DFT results

| Compound | Space group | System | Method | Remark | Result |
|---|---|---|---|---|---|
| monoclinic ClN2Sr2 | C2/c, No. 15 | -3% biaxial strain in the (001) plane, other dimensions held | PBEsol | - | computed VBM–CBM gap 0.00 eV |
| trigonal CaF6LiZn | P312, No. 149 | on the lattice of LiSrZnF6 | PBEsol | doubtful: a missing or small moment may come from starting with too little spin, or none | near-Fermi-level density of states (DOS, window half-width ≈ 0.2 eV) 1.115 states/eV per atom |
| Sr2NiPdP2 | P-6m2 | - | r²SCAN | - | V/N 21.0 Å³ per atom |
| Cs2RbSmF6 | P21/c | - | r2SCAN shifted to the HSE06 gap | 4f levels left out | direct-transition absorption onset at α = 1 × 10⁴ cm⁻¹ 8.48 eV; computed absorption onset relative to the band gap 0.08 eV; direct-transition absorption onset at α = 10 × 10⁴ cm⁻¹ 9.55 eV; direct absorption coefficient at 589 nm 0.00 per μm; ideal PCE at 0.5 μm absorber thickness (direct transitions only) 0.0 % |
| triclinic Ba2Cr5S10 | P-1, No. 2 | - | HSE06 | - | computed VBM–CBM gap 0.00 eV |
| Li2MgCdAs2 | P-4m2 | - | r²SCAN | - | CBM effective mass 0.14 m_0 |
| Lu3Ge4 | Cmcm | - | r²SCAN | - | bare Drude plasma energy 3.38 eV; minimum unscreened plasma energy over polarizations 2.90 eV; energy of the lowest plasmon mode 16.23 eV; opaque-surface solar absorptance α_sol 46 %; daylight transmission at 10 nm thickness 22 %; hyperbolic bandwidth 0.00 eV |
| tetragonal Al3CrRu4 | I4/mmm, No. 139 | - | r²SCAN | - | real dielectric function ε_1(633 nm) 0.60; ε″(633 nm) 37 |
| (13-3) monoclinic Ba9La2S12 surface | C2/m, No. 12 | terminated by 2 S, with Ba9La2S8 beneath, from the bulk band edges | r2SCAN+rVV10 | - | conduction band minimum below the vacuum level 2.25 eV |
| ScIn2S4 | R-3m | on the lattice of ScIn2Se4 | rev-vdW-DF2 | - | near-Fermi-level density of states (DOS, window half-width ≈ 0.2 eV) 0.542 states/eV per atom |
| La2YIn3Te6 | C2/m | - | r2SCAN+rVV10 | - | E_hull 84 meV atom⁻¹; cohesive energy 4.17 eV per atom; ρ 5.77 g/cm³; formation energy with SOC -1.180 eV per atom |
| tetragonal Ir3PY | I4mm, No. 107 | - | Ziman's formula (on r2SCAN's electron-phonon coupling, with PBEsol's spin-orbit correction) | - | temperature coefficient of the phonon-limited resistivity at 300 K (r2SCAN, with any spin-orbit correction) 0.360 % per K |